Pr2Ni2Cd (P4/mbm, tetragonal) by r2SCAN meta-GGA => plasma frequency 3.40 eV, root mean square (RMS) electron velocity on the Fermi surface 3.97 ×10⁵ m/s, ρ0 × λ 18.1 ×10⁻¹⁶ Ω m², lowest plasma frequency ωp 3.22 eV, highest plasma frequency ωp in any direction 3.73 eV, electrical resistivity times electron mean free path (ρ·λ) for transport along the best axis 14.1 ×10⁻¹⁶ Ω m²
Zr2Pd2In (P42/mnm, tetragonal) by r2SCAN meta-GGA => second-order elastic constant C11 198 GPa, second-order elastic constant C12 111 GPa, second-order elastic constant C13 106 GPa, second-order elastic constant C33 205 GPa, second-order elastic constant C44 41.6 GPa, second-order elastic constant C66 58.2 GPa
CmTaO4 (P2/c, monoclinic) by r2SCAN meta-GGA => Cm-site μ_spin magnitude (incl. SO coupling) 6.25 Bohr magnetons
Cs4Hg3Cl10 (I4/mmm, tetragonal) by r2SCAN+rVV10 shifted to the HSE06 gap => index of refraction at 589 nm for light polarized perpendicular to the c-axis 2.02, index of refraction along c at a wavelength of 589 nm 2.01
CsLi2TeCl (I4mm, tetragonal) by r2SCAN+rVV10 => size of the Cl NMR quadrupolar coupling CQ 6.40 MHz, highest zero-field quadrupole resonance frequency of the Cl nuclei 3.20 MHz
B5P2AsSb2 (P1, triclinic) by HSE03 => vt (polycrystal) 5.042 km s⁻¹, elastic Debye temperature θD 679.8 K
LiMnIrO6 (C2, monoclinic) by r2SCAN meta-GGA => formation energy relative to the convex hull 147 meV/atom, cohesive energy 4.49 eV/atom, ρ_calc 6.08 g/cm³, E_form (SOC) -1.280 eV/atom
Ba2SrIn2As4 (C2/m, monoclinic) by r2SCAN+rVV10 => Ba RMS displacement per axis at 0 K 0.043 Å, Sr RMS displacement per axis at 0 K 0.044 Å, In RMS displacement per axis at 0 K 0.041 Å, As RMS displacement per axis at 0 K 0.045 Å
WNi15Al4 (P4/mmm, tetragonal) by r2SCAN meta-GGA => mean Bader atomic volume of tungsten 13.0 Å3, mean Bader atomic volume of nickel 12.5 Å3, mean Bader atomic volume of aluminum 5.1 Å3
CO2 (P42/mnm) by r2SCAN+rVV10 => principal component of the electric field gradient at the carbon site -3.56 ×10²¹ V/m², EFG asymmetry parameter η at the C site 0.05, principal component of the electric field gradient at the oxygen site 7.44 ×10²¹ V/m², EFG asymmetry parameter η at the O site 0.06, size of the O NMR quadrupolar coupling CQ 4.61 MHz, highest zero-field quadrupole resonance frequency of the O nuclei 1.38 MHz
SrMgFe(PO4)2 (P-1, triclinic) by r2SCAN+U => formation energy relative to the convex hull 8 meV/atom, ρ_calc 3.84 g/cm³
InSiAs (Imm2, orthorhombic), interstitial silver atom by the study of a defect (r2SCAN+rVV10, against HSE06's band edges) => E_form (mid-gap Fermi level, growth conditions favoring the defect) 1.73 eV, midgap interstitial formation energy E_form relative to the elemental phase 1.73 eV
AlOF (Pmmn, orthorhombic) by r2SCAN+rVV10 => nearest-neighbour bond length d(Al–F) 1.83 Å, nearest-neighbour bond length d(Al–O) 1.85 Å
BaCu2S2 (I4/mmm, tetragonal) by r2SCAN meta-GGA => formation energy from the elements -1.11 eV/atom
CuCd2GaS4 (Pmn21) by HSE06 hybrid DFT => computed Eg (direct) 1.95 eV
ordered In0.5Ga0.5N (Pmc21, orthorhombic) by r2SCAN meta-GGA (remark: signs depend on the cell's orientation) => linear EO (Pockels) coefficient r13 2.07 pm/V, linear EO (Pockels) coefficient r51 1.51 pm/V, linear EO (Pockels) coefficient r33 -1.27 pm/V, linear EO (Pockels) coefficient r23 0.83 pm/V, linear EO (Pockels) coefficient r42 0.60 pm/V
RbGdMo2O8 (P-3m1, trigonal) by r2SCAN meta-GGA => Gd local moment 6.85 Bohr magnetons
CaSbO3 (R3, rhombohedral) by r2SCAN shifted to the HSE06 gap => E_onset (direct absorption, α = 1/μm) 3.56 eV, computed offset of the absorption onset above the band gap 0.10 eV, E_onset (direct absorption, α = 10/μm) 3.99 eV, direct optical absorption coefficient α at λ = 589 nm 0.00 per μm, theoretical maximum power conversion efficiency of a 0.5 μm thick solar cell from direct absorption 1.0 %
ordered Ga0.2Al0.8Sb0.2As0.8 (Imm2, orthorhombic), under 6 GPa pressure by r2SCAN+D4 => volume 22.1 Å³/atom
CdS (P63mc, hexagonal), lithium on the cadmium site, 2b site (1/3, 2/3, 0.25), under the growth conditions most favorable for the defect by r2SCAN+rVV10 with HSE06 band edges (remark: further charges may be stable) => ΔHf (EF = E_VBM + Eg/2) 0.43 eV
LiAc2Pt4Si3 (P-4m2, tetragonal) by r2SCAN meta-GGA => total DOS at the Fermi energy calculated with SOC 0.50 per eV per atom
Pt3ZnB (R-3m) by r2SCAN meta-GGA => average QTAIM charge of Pt -0.40 e, average QTAIM charge of Zn 0.69 e, average QTAIM charge of B 0.50 e
(11-20)-oriented Te-I surface by r2SCAN+rVV10 => surface energy 0.27 J/m^2
Li2BeH4 (P21/c, monoclinic), electrons in the conduction band by HSE06 + SOC => Seebeck coefficient at 300 K and a carrier concentration of 1e+18 cm⁻³ -450 uV/K, Seebeck coefficient at 300 K and a carrier concentration of 1e+19 cm⁻³ -257 uV/K, Seebeck coefficient at 300 K and a carrier concentration of 1e+20 cm⁻³ -98 uV/K, Seebeck coefficient at 300 K and a carrier concentration of 1e+21 cm⁻³ -24 uV/K